| crystal | symmetry | method | result |
|---|---|---|---|
| pyrite-type PdF<sub>2</sub> | - | DFT (r2SCAN) | mean Pd on-site force constant 214 N/m; mean F on-site force constant 102 N/m |
| SrSO3 | P21/m | DFT (r2SCAN) | mean Sr on-site force constant 94 N/m; mean S on-site force constant 747 N/m; mean O on-site force constant 276 N/m |